{"compound": "Zr3Fe2Zn3", "space_group": "P-62m", "method": "DFT-r2SCAN", "log moment slope with log volume": 1.57, "hydrostatic bulk modulus [GPa]": 106}
{"compound": "LiAlCl4", "space_group": "P2_1/c", "method": "DFT-r2SCAN", "bulk modulus [GPa]": 10}
{"compound": "CaTiSi2O7", "space_group": "C2", "system": "electrons in the conduction band", "method": "HSE06 + SOC", "remark": "The electrons are so heavy that they may hop rather than move in bands, which the calculation assumes", "Seebeck coefficient at 300 K (doping 1e+18 per cm³) [μV/K]": -765, "Seebeck coefficient at 300 K (doping 1e+19 per cm³) [μV/K]": -566, "Seebeck coefficient at 300 K (doping 1e+20 per cm³) [μV/K]": -369, "Seebeck coefficient at 300 K (doping 1e+21 per cm³) [μV/K]": -179}
{"compound": "Mn2O(BO3)", "space_group": "P2_1/c", "system": "(10-1) surface, terminated by O (out of Mn2O3B) over Mn2O2B (out of Mn2O3B) and O", "method": "r²SCAN+U", "empty surface states below conduction bottom [eV]": 0.49, "tensile surface stress averaged over directions [N/m]": 1.0}
{"compound": "MgZrN2", "space_group": "I41/amd", "system": "Al on Zr's site", "method": "r²SCAN with HSE06 band edges", "transition level above valence band (0/-1) [eV]": 0.00, "transition level below conduction band (0/-1) [eV]": 1.59}
{"compound": "Y2PtCu", "space_group": "Pmc2_1", "method": "DFT-r2SCAN", "formation energy [eV per atom]": -0.83}
{"compound": "MnFeAl2", "space_group": "Pmmm", "method": "DFT-r2SCAN", "log moment slope with log volume": 1.07, "hydrostatic bulk modulus [GPa]": 113}
{"compound": "SrLaSi3", "space_group": "Cmcm", "method": "PET-MAD-S 1.6 (machine-learned potential)", "lowest optical phonon at the zone centre (negative if imaginary) [cm⁻¹]": 55.27}